DFT results

[r2SCAN+rVV10 shifted to the HSE06 gap] B4 magnesium selenide: static index of refraction (electronic only) = 2.09, ion-clamped dielectric constant = 4.35, index of refraction at 589 nm = 2.17, birefringence in the long-wavelength limit = 0.016, birefringence (λ = 589 nm) = 0.020, V-number = 19; vs lab value: MgSe (phase not stated): refractive index 2.42 (at 589 nm); MgSe (rock salt, Fm-3m): electronic permittivity 5.9
[r2SCAN] Sr2RhTaO6 in I4/m (remark: has imaginary modes): softest phonon mode frequency (negative if unstable) = -38 1/cm, maximum phonon frequency = 859 1/cm
[r2SCAN] SrBi2Al2O7 in R32: E above hull = 63 meV per atom, crystal binding energy relative to isolated atoms = 5.21 eV atom⁻¹, calculated density = 5.60 g/cm³, SOC-corrected formation energy = -2.362 eV atom⁻¹
[HSE06 with spin–orbit coupling] AgIn3Se5 in P1, electrons: thermopower at 900 K for a doping level of 1e+18 cm⁻³ = -387 uV/K, thermopower at 900 K for a doping level of 1e+19 cm⁻³ = -201 uV/K, thermopower at 900 K for a doping level of 1e+20 cm⁻³ = -71 uV/K
[r2SCAN+U] MgCoSiO4 olivine, at 600 kelvin: frequency at which the normalised accumulated lattice thermal conductivity reaches 50% = 91 1/cm, frequency at which the normalised accumulated lattice thermal conductivity reaches 90% = 307 1/cm
[r2SCAN with spin–orbit coupling] Sr2CoO4 in Cmce: MAE density = 0.0060 MJ/m³, E_MCA = 0.0034 meV per magnetic atom, spin magnetization = 0.38 T
[r2SCAN-L] HgSb4S8 in C2/c: E_f = -0.28 eV atom⁻¹
[r2SCAN+rVV10] Nb3SBr7 in P3m1: rms thermal displacement of Nb atoms parallel to c at 298 K = 0.102 Å, square root of the mean-square displacement (MSD) of Nb along an axis normal to c at 298 K = 0.080 Å, rms thermal displacement of S atoms parallel to c at 298 K = 0.099 Å, square root of the mean-square displacement (MSD) of S along an axis normal to c at 298 K = 0.093 Å, rms thermal displacement of Br atoms parallel to c at 298 K = 0.118 Å, square root of the mean-square displacement (MSD) of Br along an axis normal to c at 298 K = 0.100 Å